Simulation summary

r2SCAN meta-GGA predicts that ZrV₂C₃ (I4/mmm, tetragonal) has a lowest zone-center optical phonon frequency (negative if imaginary) of 201.8 cm-1.
r2SCAN fit to orders, Monte Carlo gives VO₂ (P2₁/c, monoclinic) (transition: Curie) a Curie temperature from energy mapping of 174 K.